Calculated properties

At the r2SCAN meta-GGA level, Ir₅CuGa₆ (P2/m, no. 10) shows a reflectance (450 nm) of 46 %, a reflectance (550 nm) of 51 %, a reflectance (633 nm) of 55 % and a reflectance (650 nm) of 56 %.
According to r2SCAN meta-GGA, MgZrPdAg (F4̄3m, no. 216) has a reflectance (450 nm) of 40 %, a reflectance (550 nm) of 47 %, a reflectance (633 nm) of 48 % and a reflectance (650 nm) of 49 %.